DFT results

## amorphous zirconium tellurium oxide (Zr0.35Te0.65O2)
r2SCAN+rVV10 results
remark: a learned potential made the glass
harmonic vibrational heat capacity per unit mass at 500 K: 0.458 J/g·K
harmonic vibrational heat capacity per unit mass at 600 K: 0.472 J/g·K

## Nb4ZnGa (space group P4/mcc)
r²SCAN results
average Bader charge of Nb: 0.55 e
average Bader charge of Zn: -1.07 e
average Bader charge of Ga: -1.11 e

## HoMn12 (space group I-4m2)
r²SCAN results
stiffness coefficient c11: 176 GPa
stiffness coefficient c12: -1.5 GPa
stiffness coefficient c13: 30.9 GPa
stiffness coefficient c33: 134 GPa
stiffness coefficient c44: 66.6 GPa
stiffness coefficient c66: 42.9 GPa

## C13H8ClNO3 (space group P-1)
r2SCAN+rVV10 shifted to the HSE06 gap results
energy at which direct absorption first reaches 1 per micrometre: 2.87 eV
computed offset of the absorption onset above the band gap: 0.00 eV
energy at which direct absorption first reaches 10 per micrometre: 2.99 eV
absorption coefficient at 589 nm from direct transitions: 0.00 per μm
ideal solar conversion efficiency of a 0.5 micron thick PV cell without phonon-assisted absorption: 5.8 %

## Immm CsO(010) on P6322 BaAl2O4(0001)
r2SCAN+rVV10 with HSE06 band edges results
barrier height for holes going from the film to the substrate: 2.74 eV
barrier height for electrons going from the substrate to the film: 0.34 eV

## K2WO3S (space group C2/m)
r²SCAN results
electron DOS mass mde: 3.3 m_0
effective density of states at the conduction band edge at 300 K: 1.5e+20 cm⁻³
spacing of the two lowest CBs: 0.05 eV
mh: 4.1 m_0
hole density-of-states effective mass: 6.2 m_0
valence band effective density of states Nv at 300 K: 3.9e+20 cm⁻³

## (100)-oriented Cu2Se3 surface (space group Fdd2), outermost layer Cu, subsurface Se
r²SCAN results
vacuum work function: 4.91 eV

## 1L-InSe/1L-BiOBr
HSE06 with r2SCAN's spin-orbit shift results
computed band gap of the bottom layer: 3.08 eV
computed band gap of the top layer: 2.39 eV